According to self-consistent phonons (a learned potential corrected by r2SCAN, on DFT's structure as the potential relaxed it when warm), Sr2NdRuO6 (space group P21/c) (temperature: 1000) has a vibrational contribution to the free energy at 1000 K by SCPH with an interatomic potential corrected to the r2SCAN level of -269.2 meV/atom, a vibrational entropy at 1000 K from SCPH with an r2SCAN-corrected machine-learning potential of 519 J/(mol K), a lowest temperature of dynamical stability from SCPH with an r2SCAN-corrected MLIP of 0.0 K and a SCPH anharmonicity σ at T = 1000 K excluding zero-point fluctuations (interatomic potential corrected to the r2SCAN level) of 0.38.